According to r2SCAN+rVV10, LaYIn2Se4 (P2/m) has an electron effective mass of 0.75 m_e.

According to LC-ωPBE, ZrMo2O8 (C2/c) (-0.75% uniaxial strain along [001]) has a calculated smallest direct gap of 9.952 eV.

According to r2SCAN with spin–orbit coupling, positive charge carriers (holes) in As$_2$CuO$_7$Sc (C2, No. 5) (remark: The undoped crystal's own electrons and holes change the coefficient by 10 μV/K or more up to 10¹⁹ per cm³ at 600 K and up to 10²⁰ at 900 K, and the second set's often at heavier doping and lower temperature too. Those values, of which some even have their sign reversed, hang on the gap, and on giving electrons and holes the same relaxation time. r2SCAN usually makes a gap too narrow. HSE06 gives these bands a gap of 2.11 eV; The holes are so heavy that they may hop rather than move in bands, which the calculation assumes) has an absolute Seebeck coefficient S(T = 600 K) at doping level N = 1e+18 cm⁻³ of -366 μV K⁻¹, an absolute Seebeck coefficient S(T = 600 K) at doping level N = 1e+19 cm⁻³ of 392 μV K⁻¹, an absolute Seebeck coefficient S(T = 600 K) at doping level N = 1e+20 cm⁻³ of 400 μV K⁻¹ and an absolute Seebeck coefficient S(T = 600 K) at doping level N = 1e+21 cm⁻³ of 202 μV K⁻¹.

According to r²SCAN, La$_3$Ru$_2$Sn$_3$ (C2/m, No. 12) has an unscreened Drude plasma frequency ħω_p of 2.85 eV, a minimum unscreened plasma energy over polarizations of 2.32 eV, a lowest plasmon frequency of 13.01 eV, a solar absorptance of an opaque sample of 45 %, a light transmittance τ$_v$ of a 10 nm layer of 23 % and a hyperbolic window width of 0.00 eV.

According to HSE06, substitutional Al on the Sn site (6-fold site) in Au$_2$NiPdSn$_4$ (P2/m, No. 10) (site fraction 1/16) has an electronic DOS in a window of about ±0.4 eV centered on the Fermi energy of 0.316 states/eV per atom.

At the r2SCAN+rVV10 level, Pb$_2$Pd$_3$S$_2$ (I2$_1$3, No. 199) shows a degree of current spin polarization (negative when minority-spin dominated) of 0.00 %, an rms group velocity of electrons at the Fermi energy of 2.58 10⁵ m/s, a minimum plasma frequency over all directions of 1.85 eV, a bulk resistivity times mean free path, ρ$_{0λ}$ of 41.3 10⁻¹⁶ Ω m², a ρλ figure of merit along the optimum axis of 41.3 10⁻¹⁶ Ω m² and a resistivity scaling figure of merit ρ$_0$ × λ (worst axis) of 41.3 10⁻¹⁶ Ω m².

At the r2SCAN+D3(BJ) level, substitutional Li on the Se site (site 1 of 2) in 2H ε-GaSe (site fraction 1/16) shows a lattice constant a of 3.735 angstrom, a lattice parameter c of 15.86 angstrom, an average distance from the impurity site to the 3 nearest atoms of 2.918 angstrom and an atomic volume change ΔΩ/Ω$_0$ of -2.411 %.

According to r²SCAN, GaMg$_3$Sn$_2$ (C2/c, No. 15) has an interband contribution to ε$_2$ at 3 eV of 11 and an interband contribution to ε$_2$ at 5 eV of 2.2.

According to Meep, on r2SCAN, pyrite-type RhTe$_2$ has an extinction ratio of the wire-grid polariser at a wavelength of 193 nm of 23.1 dB and a wire-grid transmission for the passed polarisation at 193 nm of 28 %.

At the r²SCAN level, As$_2$AuSn$_3$ (Immm, No. 71) shows an elastic tensor component C$_{44}$ of 12.1 GPa, an elastic tensor component C$_{55}$ of 53.6 GPa and an elastic tensor component C$_{66}$ of 19.6 GPa.

At the r2SCAN+rVV10 level, NpRb$_4$Se$_5$ (I4, No. 79) shows a V/N of 35.9 Å³/atom.

According to r2SCAN+rVV10 shifted to the HSE06 gap, PbSe$_3$Sr$_2$ (Immm, No. 71) has a long-wavelength limit of the optical refractive index n$_∞$ of 2.63, an electronic dielectric constant of 6.93, an index of refraction at 589 nm of 2.97, an optical birefringence (λ → ∞) of 0.244, a Δn at 589 nm of 0.608 and a direct optical absorption onset E$_{onset}$ at 1 μm⁻¹ of 2.62 eV.